Computed values

r²SCAN gives PbZrSe2S (Cm) (remark: doubtful: it includes the strain energy of another functional's geometry) an E$_{mix}$ (ref. PbZrS$_3$ and PbZrSe$_3$, both R3m) of -16.45 meV atom⁻¹.